{"compound": "Sr2Pd3ZnAl4", "space_group": "P-4m2, no. 115", "method": "r²SCAN", "shortest Pd–Al bond length [Å]": 2.56, "shortest Zn–Al bond length [Å]": 2.56, "shortest Sr–Pd bond length [Å]": 3.36}
{"compound": "Hf5Te4", "space_group": "I4/m, no. 87", "method": "vdW-DF-cx", "ρ_calc [g/cm3]": 11.04, "decomposition energy (negative if stable) [meV/atom]": -17, "D(E_F) [per eV per atom]": 0.58}
{"compound": "RaPb2P2", "space_group": "R-3m, no. 166", "method": "r2SCAN+rVV10", "layer exfoliation energy [meV/Å²]": 28.4, "energy per atom required to isolate a layer from the bulk [meV/atom]": 90, "ionisation energy of the monolayer [eV]": 4.13, "electron affinity E_EA of the free-standing monolayer [eV]": 3.00}
{"compound": "AgBS2", "space_group": "R3c, no. 161", "system": "absolute temperature 300 K", "method": "r²SCAN", "phonon thermal conductivity in the a direction inside one 100 nm grain [W/(m·K)]": 0.46, "b-axis κ_ph within one 100 nm crystallite [W/(m·K)]": 0.46}
{"compound": "(100) ullmannite-type IrSbS surface", "system": "against: water", "method": "DD-RSH-CAM, as a correction to r2SCAN+rVV10", "surface ionization energy (IE) calculated with the DD-RSH-CAM hybrid functional [eV]": 5.70, "surface electron affinity (EA) from the DD-RSH-CAM hybrid functional [eV]": 3.69}
{"compound": "Hg2Tl6Sb", "space_group": "P-62m, no. 189", "method": "r²SCAN", "ρ_calc [g/cm3]": 10.52, "decomposition energy (negative if stable) [meV/atom]": 9, "energy of cohesion [eV/atom]": 1.80, "D(E_F) [per eV per atom]": 0.26}
{"compound": "Zr3Ni6Si2", "space_group": "Im-3m, no. 229", "method": "r²SCAN", "ħω_p [eV]": 2.28, "v_F,rms [×10⁵ m/s]": 1.84, "interconnect figure of merit ρλ [×10⁻¹⁶ Ω m²]": 19.6, "transport spin polarisation [%]": -9}
{"compound": "C8H20Cl2CoN4O4", "space_group": "P-1", "method": "r2SCAN+rVV10 shifted to the HSE06 gap", "long-wavelength limit of the optical refractive index n_∞": 1.59, "high-frequency dielectric constant ε_∞": 2.52, "optical constant n at 589 nm": 1.60, "birefringence in the long-wavelength limit": 0.124, "optical anisotropy Δn (589 nm)": 0.131, "Abbe number V_d": 56}